First-principles data

When KAu2Sn (Pnma, No. 62) is calculated with DFT (r2SCAN), the unit cell volume (Z = 4) is 413.0 Å³ and the volume per atom is 25.81 Å³.
We ran r²SCANh on ZnAl2S4 (Fd-3m) and found that its unit cell volume (56 atoms) is 1002 Å³ and its volume per atom is 17.90 Å³.
We ran DFT-PBEsol on HfGe3O8 (Cmmm, No. 65) and found that its unit cell volume is 244.4 Å³ and its number of atoms in the cell is 24.
When CdZrF6 (Fm-3m, No. 225) is calculated with PET-MAD-S 1.6 (machine-learned potential), the unit cell volume (32 atoms) is 605.1 Å³ and the volume per atom is 18.91 Å³.
We ran PBE+D3(BJ) on TaNbTe4 (P-3m1, No. 164) and found that its unit cell volume is 305.0 Å³, its number of formula units Z is 2 and its volume per atom is 25.42 Å³.
We ran DFT-PBEsol on K3AuO (Pm-3m) and found that its unit cell volume (5 atoms) is 141.0 Å³ and its volume per atom is 28.20 Å³.
When ScAlO3 (C2/m, No. 12) is calculated with DFT-PBE, the unit cell volume is 230.8 Å³ and the number of atoms in the cell is 20.
When MgCdSi2As4 (I-4, No. 82) is calculated with DFT (r2SCAN), the unit cell volume is 378.4 Å³ and the number of formula units Z is 2.
We ran rev-vdW-DF2 on MoWO4 (P-6m2) and found that its unit cell volume is 69.18 Å³ and its number of formula units Z is 1.
We ran SevenNet-l3i5 (machine-learned potential) on La2Y2In2O (I4/mmm, No. 139) and found that its unit cell volume is 383.9 Å³ and its number of formula units Z is 2.
When Rb6VP4 (P6_3mc, No. 186) is calculated with r²SCAN+rVV10, the unit cell volume is 757.2 Å³ and the number of formula units Z is 2.
When Zr4MgAlC2 (P-6m2, No. 187) is calculated with PET-OMat-S (machine-learned potential), the unit cell volume is 145.6 Å³ and the number of atoms in the cell is 8.